Negative charge carriers (e⁻) in C₂H₃KN₈O₂ (P1̄, triclinic) was studied in r²SCAN with spin–orbit coupling, where its maximum power factor divided by relaxation time at room temperature equals 7.4 ×10¹⁰ W/(m K² s), its maximum power factor divided by relaxation time at 600 K equals 8.5 ×10¹⁰ W/(m K² s) and its maximum power factor divided by relaxation time at 900 K equals 7.7 ×10¹⁰ W/(m K² s).
Within r2SCAN, the (110) surface plane of tantalum arsenide (TaAs) (I4₁md, tetragonal) is found to have a surface energy γ of 2.0 J/m2.
Within PBEsol, AlNb₅ (Cmmm, orthorhombic) (under 7.5 GPa pressure) (remark: without LO-TO splitting) is found to have a maximum zone-center phonon frequency (no LO-TO splitting) of 343 cm-1.
Within r2SCAN, Sr₁₁Mg₂Si₁₀ (C2/m, monoclinic) is found to have a Si 3p electron count per atom (filled states) of 3.8 and a centre of gravity of the occupied Si 3p states with respect to the Fermi energy of -2.12 eV.